{"formula": "monoclinic CeTa3O9", "sg": "C2/m", "xc": "r2SCAN+U", "bulk elastic modulus [GPa]": 201}
{"formula": "tetragonal Cu2AlBSe4", "sg": "I-4", "case": "at 300 K", "xc": "DFT (r2SCAN)", "cubic anharmonic force as a percentage of the harmonic force at classical thermal displacements": 18, "four-phonon share of heat-carrying phonon scattering in per cent": 9, "coherence contribution to lattice thermal conductivity in percent": 3}
{"formula": "tetragonal Nb2VRu5B2", "sg": "P4/mbm", "xc": "DFT (r2SCAN)", "partial DOS of Nb 4d states at EF per eV and Nb atom": 0.42, "partial DOS of V 3d states at EF per eV and V atom": 0.37, "partial DOS of Ru 4d states at EF per eV and Ru atom": 0.17, "partial DOS of B 2p states at EF per eV and B atom": 0.030}
{"formula": "BaCu3B2", "sg": "P6/mmm", "xc": "hybrid DFT (HSE06)", "density of electronic states g(E) within roughly 0.2 eV on either side of the Fermi level [states/eV per atom]": 0.274}
{"formula": "tetragonal InPS4", "sg": "I-4", "case": "free holes", "xc": "HSE06 with spin–orbit coupling", "peak thermoelectric power factor per relaxation time at room temperature [×10¹⁰ W/(m K² s)]": 7.9, "peak thermoelectric power factor per relaxation time at 600 K [×10¹⁰ W/(m K² s)]": 23, "peak thermoelectric power factor per relaxation time at 900 K [×10¹⁰ W/(m K² s)]": 37}
{"formula": "monoclinic Y5Ni10Al2", "sg": "Cm", "xc": "DFT (r2SCAN)", "formation energy [eV/atom]": -0.43}
{"formula": "tetragonal Na2BeGeSe4", "sg": "I-4", "xc": "DFT (LDA)", "V/N [A^3/atom]": 22.7}
{"formula": "Y3ScAs4", "sg": "Cmmm", "xc": "DFT (r2SCAN)", "N(EF) [per eV per atom]": 0.080}
{"formula": "tetragonal Ni4Rh3Cu", "sg": "I4/mmm", "xc": "DFT (r2SCAN)", "magnetic moment per atom [μB per atom]": 0.79}
{"formula": "orthorhombic CaYSc2Si2S2", "sg": "Pmmn", "xc": "DFT (r2SCAN)", "surface energy γ of the lowest-energy face in its most stable termination [J m⁻²]": 0.48, "work function ϕ of the energetically favoured termination of the easiest-to-form crystal face [eV]": 2.15}
{"formula": "monoclinic Ga2(SO4)(TeO3)(OH)2", "sg": "P21/m", "xc": "r2SCAN+rVV10", "C44 [GPa]": 17.6, "C55 [GPa]": 29.5, "C66 [GPa]": 42.2, "C15 [GPa]": -14.5, "C25 [GPa]": -5.1, "C35 [GPa]": -22.4}
{"formula": "Zn2PN3", "sg": "Cmc21", "case": "electrons", "xc": "PBEsol on HSE06 bands", "remark": "Along at least one direction, the mobility isn't converged", "effective density of states (300 K) [×10¹⁹ per cm³]": 0.50, "calculated Seebeck coefficient S at room temperature and 1 × 10¹⁸ cm⁻³ [μV/K]": -310, "modeled maximum power factor at room temperature [μW/(cm K²)]": 7.1, "optical dielectric constant": 4.80, "static relative permittivity": 10.4, "highest phonon energy ħω_max [meV]": 137}
{"formula": "erlichmanite (OsS2)", "measured": "cohesive energy 5.19 eV per atom", "xc": "DFT (r2SCAN)", "SOC-corrected cohesive energy [eV/atom]": 5.03}
{"formula": "Pb5Sn2Te7", "sg": "Immm", "case": "Immm order with 48% unlike pairs", "xc": "DFT (r2SCAN)", "V/N [A^3/atom]": 34.2}
{"formula": "SrAg2InGa", "sg": "Imm2", "xc": "DFT (r2SCAN)", "abs. cross section per particle volume (small sphere in water, 400–700 nm) [μm²/μm³]": 22, "abs. cross section per particle volume (small sphere in water, 700–1350 nm) [μm²/μm³]": 5.5}
{"formula": "RbLaCu2F8", "sg": "I422", "xc": "DFT (r2SCAN)", "magnetic moment per atom [μB per atom]": 0.00}